InCu$_{3}$SrTe$_{4}$ (space group Ama2) was studied in r2SCAN meta-GGA, where its cell volume equals 1008 Å³ and its number of atoms in the cell equals 36. Within r2SCAN meta-GGA, FePd8Au3 (space group P-1) is found to have a cell volume (12 atoms) of 184.7 Å³. Within r²SCAN0, LaRbK$_{2}$I$_{6}$ (space group R3) is found to have a cell volume (hexagonal axes, Z = 3) of 1538 Å³. Within HISS, Ta2WGe6 (space group C222) is found to have a cell volume (18 atoms) of 277.1 Å³. Ta$_{2}$LuLaN$_{4}$O$_{2}$ (space group Fmm2) was studied in r2SCAN meta-GGA, where its cell volume (40 atoms) equals 504.2 Å³. Within r²SCAN+U, BiSrRbF$_{6}$ (space group Cm) is found to have a cell volume (18 atoms) of 308.3 Å³. NbZnLa$_{2}$O$_{6}$ (space group P4/mmm) was studied in DFT (PBEsol), where its cell volume equals 126.5 Å³ and its number of atoms in the cell equals 10. ScNiAl2 (space group Cmcm) was studied in r2SCAN meta-GGA, where its cell volume equals 252.2 Å³ and its number of formula units Z equals 4.